Computed values

| crystal | space group | system | functional | surface electron affinity χ [eV] |
|---|---|---|---|---|
| ZnBeSi$_2$N$_4$ | I-4, #82 | (110) slab, top layer N, then BeSi, from the bulk band edges | HSE06 | 2.94 |
| Mg$_2$WO$_5$ | Cmcm, #63 | (100) slab, top layer Mg$_2$WO$_5$, then Mg$_2$WO$_5$, from the bulk band edges | HSE06 | 3.98 |
| Ba$_3$Ta$_2$O$_8$ | R-3m, #166 | (0001) slab, top layer Ba, then 3 O, from the bulk band edges | r2SCAN | -0.46 |
| RbY$_2$TlS$_4$ | P-6m2, #187 | (11-20) slab, 10.0 Å slab | PBEsol | 2.29 |
| SrCaYRuO6 | Pc | (011) surface, ending in half a plane of Y over CaO, from the bulk band edges | HSE06 | 1.42 |
| LaFeF$_6$ | Fm-3m, #225 | (001) slab, 4.3 Å slab | PBEsol | 5.36 |
| Ca$_3$Zr$_2$O$_7$ | Cmcm, #63 | (110) slab, top layer Ca, then ZrO$_4$, from the bulk band edges | r2SCAN | 0.56 |
| In$_3$AlO$_6$ | R-3, #148 | (21-34) slab, top layer In$_2$O$_3$, then In$_2$Al$_2$O$_6$, from the bulk band edges | r2SCAN | 4.01 |